Computed values

TiPtCuAu (space group I-4m2, no. 119) by DFT-r2SCAN => ρλ along the worst axis 78.2 ×10⁻¹⁶ Ω m²
Y2Pt2In (space group Cmmm, no. 65) by DFT-r2SCAN => ρλ along the worst axis 24.8 ×10⁻¹⁶ Ω m²